Computed values

GGA-PBEsol predicts that LaYMg4Cd2 in P4/mmm has a volume of the unit cell of 186.5 Å³ and a number of atoms in the cell of 8. AM05 predicts that BeCd3Te4 in Cm has a conventional cell volume (16 atoms) of 499.4 Å³ and a volume per atom of 31.21 Å³. r²SCAN+rVV10 gives V$_{3}$CAs in Cmcm a unit cell volume of 237.8 Å³, a number of formula units Z of 4 and a volume per atom of 11.89 Å³. HSE gives HfV$_{3}$SiC$_{2}$ in Cmcm a unit-cell volume of 331.4 Å³ and a number of atoms in the cell of 28. PBE+D3(BJ) predicts that Ga2AlP3 in P63mc has a unit cell volume of 244.1 Å³ and a number of atoms in the cell of 12. rVV10 gives Hg$_{3}$In$_{2}$GaTe$_{3}$I$_{3}$ in P31m a unit cell volume (12 atoms) of 439.9 Å³. PET-OMAD-S (machine-learned potential) predicts that Na$_{6}$LaLuAs$_{4}$ in C2/m has a cell volume of 544.4 Å³, a number of atoms in the cell of 24 and a volume per atom of 22.68 Å³. GGA-PBEsol gives Ti$_{4}$As$_{4}$TeSe$_{3}$ in C2 (remark: doubtful: it relaxed to a cell whose proportions differ from the given one's by over 8%) a unit cell volume of 430.4 Å³ and a number of formula units Z of 2. GGA-PBE predicts that NiCr2O4 in Fd-3m has a volume of the unit cell of 578.5 Å³ and a number of formula units Z of 8. r²SCAN predicts that MgHg4S2Se3 in R3m has a unit cell volume (hexagonal axes) of 825.0 Å³ and a number of formula units Z of 3. PET-OMat-S (machine-learned potential) gives InCuHfSe$_{3}$ in Cmcm a cell volume V (24 atoms) of 567.9 Å³. r²SCAN predicts that K2LiGaF6 in Fm-3m has a cell volume V of 497.6 Å³ and a number of atoms in the cell of 40. GGA-PBEsol gives VRu$_{2}$Si in Fm$\bar{3}$m (remark: not the ground state) a unit cell volume (16 atoms) of 202.6 Å³. r²SCAN gives NiP2 in P21/c a cell volume V (12 atoms) of 167.5 Å³. GGA-PBEsol predicts that Co2GeSi in P21 has a cell volume V of 89.85 Å³ and a number of formula units Z of 2. GGA-PBEsol predicts that ScFe$_{2}$CP in Cmcm has a conventional cell volume (20 atoms) of 227.9 Å³. r²SCAN-L gives AgInSn in F-43m a unit cell volume (12 atoms) of 304.1 Å³ and a volume per atom of 25.34 Å³. PET-MAD-S 1.6 (machine-learned potential) gives Fr$_{2}$Ag$_{3}$I$_{2}$Br$_{3}$ in C2/m a unit cell volume of 729.7 Å³ and a number of atoms in the cell of 20. r²SCAN gives Ta$_{2}$VB$_{4}$ in Immm a conventional cell volume (14 atoms) of 137.4 Å³. r²SCAN+rVV10 gives K$_{2}$FeTcS$_{4}$ in P4$_{2}$22 a conventional cell volume (Z = 2) of 373.9 Å³. GGA-PBEsol predicts that Rb2CdGeSe4 in C2 has a unit-cell volume of 1526 Å³, a number of formula units Z of 6 and a volume per atom of 31.78 Å³. GGA-PBEsol gives wurtzite GaAs a cell volume V of 92.05 Å³ and a number of formula units Z of 2. GGA-PBEsol gives γ'-MoC in P63/mmc a unit cell volume (8 atoms) of 81.92 Å³. r²SCAN predicts that Cs2TaNbO6 in Imm2 has a volume of the conventional unit cell of 357.1 Å³ and a number of formula units Z of 2. GGA-PBEsol predicts that In$_{4}$PSb$_{3}$ in Amm2 has a cell volume V (16 atoms) of 514.6 Å³ and a volume per atom of 32.16 Å³. r²SCAN gives Hf$_{2}$ZrAu$_{6}$ in C2/m a unit cell volume (18 atoms) of 337.3 Å³. r²SCAN predicts that Fe$_{7}$SnN$_{2}$ in P4/mmm has a cell volume of 115.4 Å³ and a number of atoms in the cell of 10. PET-MAD-S 1.6 (machine-learned potential) gives Rb$_{2}$ClBr in P4mm a unit cell volume of 395.3 Å³ and a number of atoms in the cell of 12. r²SCAN+rVV10 predicts that Co2NbN2 in C2/m has a conventional cell volume (Z = 6) of 310.5 Å³. r²SCAN+U predicts that Zn$_{4}$FeScO$_{7}$ in P6$_{3}$/mmc has a unit cell volume of 303.2 Å³ and a number of formula units Z of 2. PBE+D2 predicts that MoSi2 in P6/mmm has a cell volume V (Z = 1) of 40.97 Å³. r²SCAN predicts that ZnSbP in I2$_{1}$2$_{1}$2$_{1}$ has a volume of the conventional unit cell (Z = 4) of 271.7 Å³.